Calculated properties

AlAsB3N3 (No. 156) by PET-MAD-S 1.6 (machine-learned potential) → volume of the conventional unit cell (16 atoms) 138.3 Å³
LaNi2Te5Y (No. 10) by r²SCAN+rVV10 → volume of the conventional unit cell (18 atoms) 523.8 Å³
Co5Ge4La4Mn3 (No. 160) by PET-OMat-S (machine-learned potential) → volume of the conventional unit cell (hexagonal axes) 914.6 Å³, number of atoms in the cell 48
Ge4MgSe5 (No. 12) by HSE06 → volume of the conventional unit cell 441.0 Å³, number of atoms in the cell 20, volume per atom 22.05 Å³
ordered TiPtGe0.5Si0.5 (No. 115) by PBE → volume of the conventional unit cell 105.0 Å³, number of atoms in the cell 6
Bi3C7Cs (No. 174) by r²SCAN+rVV10 → volume of the conventional unit cell 513.3 Å³, number of formula units Z 2
Ca2La2MgO12Ti3 (No. 1) by r²SCAN+rVV10 → volume of the conventional unit cell 232.6 Å³, number of atoms in the cell 20
Ge4MoNb4TaZr2 (No. 107) by PBEsol → volume of the conventional unit cell 413.2 Å³, number of atoms in the cell 24
AlB2-type B2Ta by r²SCAN, at 300 K with vibrations → volume of the conventional unit cell 27.66 Å³, number of atoms in the cell 3, volume per atom 9.220 Å³
B4Fe2Mo (No. 71) by MACE-MPA-0 (machine-learned potential) → volume of the conventional unit cell (Z = 2) 114.7 Å³
Ruddlesden-Popper O4SnSr2 (No. 139) by r²SCAN+rVV10 → volume of the conventional unit cell 205.8 Å³, number of formula units Z 2
SnPb3Ge4Si4 (P1) by PBEsol → volume of the conventional unit cell (12 atoms) 312.6 Å³, volume per atom 26.05 Å³